DFT results

We ran r²SCAN on Ta₂W₂Ru (space group P1̄) and found that its cell volume (5 atoms) is 80.88 Å³.
We ran r²SCAN on Zr₆SiSb₂ (space group P6̄2m) and found that its cell volume is 195.6 Å³ and its number of formula units Z is 1.
We ran r2SCAN+rVV10 on Sr₃PoSe₂ (space group P3̄m1) and found that its cell volume is 199.4 Å³ and its number of formula units Z is 1.
When Nb3Mn5Al2 (space group I4/m) is calculated with r²SCAN, the cell volume is 606.0 Å³ and the number of atoms in the cell is 40.
We ran PET-OMat-S (machine-learned potential) on Mg₁₄ZnGa (space group Amm2) and found that its cell volume (Z = 2) is 694.5 Å³.
We ran r2SCAN+rVV10+SOC on ScIn₂N₃ (space group Immm) and found that its cell volume is 145.7 Å³, its number of formula units Z is 2 and its volume per atom is 12.14 Å³.
When hcp Ag (space group P63/mmc) is calculated with PET-OMat-S (machine-learned potential), the cell volume (2 atoms) is 35.70 Å³ and the volume per atom is 17.85 Å³.
We ran HSE06 on BaAuP (space group P6₃/mmc) and found that its cell volume is 153.9 Å³ and its number of formula units Z is 2.
We ran r2SCAN+rVV10 on YNi2B2 (space group C2/c) and found that its cell volume (Z = 4) is 238.6 Å³.
When InGa2BAs4 (space group Cm) is calculated with PBEsol, the cell volume (Z = 2) is 342.7 Å³.
We ran r²SCAN on YFe₃ (space group R3̄m) and found that its cell volume (hexagonal axes, Z = 9) is 567.7 Å³ and its volume per atom is 15.77 Å³.
We ran r²SCAN on Li₉N₂Br₃ (space group R3̄c) and found that its cell volume (hexagonal axes, 84 atoms) is 1412 Å³.
We ran r²SCAN on PdF₄ (space group Fdd2) and found that its cell volume is 500.0 Å³ and its number of formula units Z is 8.
We ran r2SCAN+rVV10 on RhOSe (space group P-1) and found that its cell volume (Z = 24) is 1072 Å³.
When Hg2Cd2S3Se (space group Pmm2) is calculated with r²SCAN, the cell volume is 213.0 Å³ and the number of formula units Z is 1.
When YZnIn2 (space group C2/m) is calculated with HSE06, the cell volume (Z = 2) is 180.7 Å³.
We ran GFN1-xTB (tight binding) on In3Ga4PAs6 (space group Cm) and found that its cell volume (28 atoms) is 682.7 Å³ and its volume per atom is 24.38 Å³.
We ran EAM (force field) on Co2Pt2Ni7 (space group C2/m) and found that its cell volume (Z = 2) is 251.1 Å³.
We ran r2SCAN+U on Ni₃SeO₆ (space group R3) and found that its cell volume (hexagonal axes, Z = 3) is 292.2 Å³ and its volume per atom is 9.740 Å³.
When ordered Rb₀.₂₅K₀.₇₅GaH (space group Pm) is calculated with SOGGA, the cell volume is 259.6 Å³, the number of atoms in the cell is 12 and the volume per atom is 21.63 Å³.
When ZrRhAl5 (space group P4/mmm) is calculated with r²SCAN, the cell volume is 117.9 Å³ and the number of formula units Z is 1.
When MgZnS₂ (space group P3m1) is calculated with revPBE, the cell volume is 91.09 Å³, the number of formula units Z is 1 and the volume per atom is 22.77 Å³.
We ran r²SCAN on TiRuIr₆ (space group P4/mmm) and found that its cell volume is 113.4 Å³ and its number of formula units Z is 1.
We ran PET-MAD-S 1.6 (machine-learned potential) on ordered Cd₀.₅Hg₀.₅S₀.₂₅Se₀.₇₅ (space group P3m1) and found that its cell volume (8 atoms) is 227.3 Å³ and its volume per atom is 28.41 Å³.
When RhPt₃O₈ (space group P2/m) is calculated with PBE, the cell volume (Z = 1) is 131.5 Å³.
We ran HSE06 on Cr₄Te₅Se₃ (space group R3) and found that its cell volume (hexagonal axes) is 828.4 Å³ and its number of formula units Z is 3.
When RuIrSi₂ (space group P4/mmm) is calculated with PET-OMAD-S (machine-learned potential), the cell volume (Z = 1) is 50.85 Å³.
When Zr2AlIn (space group Pmmm) is calculated with PBEsol, the cell volume is 80.19 Å³ and the number of formula units Z is 1.
We ran MACE-MPA-0+D3(BJ) (machine-learned potential) on Pb₂Zn₂S₃Se (space group R3m) and found that its cell volume (hexagonal axes) is 507.2 Å³ and its number of formula units Z is 3.
When C14H14N4O6 (space group P-1) is calculated with r2SCAN+rVV10, the cell volume is 340.1 Å³ and the number of formula units Z is 1.
We ran r2SCAN+rVV10 on NbBe2 (space group P63/mmc) and found that its cell volume (12 atoms) is 138.1 Å³.
When Li2ClBr (space group P-4m2) is calculated with BLYP+D3, the cell volume is 87.34 Å³ and the number of formula units Z is 1.